DFT results

LiSm2SbO6 (#14) | HSE (remark: 4f levels left out) | calculated electronic band gap 6.05 eV
TiNbGaAl (#47) | AM05 | calculated electronic band gap 0.00 eV
Co5PdHfGe4 (#38) | WC | calculated electronic band gap 0.00 eV
Nb3WCrSiB2 (#42) | DFT-LDA | calculated electronic band gap 0.00 eV
ordered Rb0.5Cs2.5P (#156) | HSE | calculated electronic band gap 0.41 eV
Sn3AsS2 (#139) | r²SCAN | calculated electronic band gap 0.00 eV
La2MgFeC (P4/mmm) | r²SCAN | calculated electronic band gap 0.00 eV
KNiCoCl6 (P312) | HSE | calculated electronic band gap 3.24 eV
La3GdZr4O14 (#166) | HSE | calculated electronic band gap 5.30 eV
CoPd5 (#65) | TM | calculated electronic band gap 0.00 eV
SrCu(SO4)2 (#2) | HSE | calculated electronic band gap 4.10 eV
Eu2TeBr2 (#166) | HSE | calculated electronic band gap 2.12 eV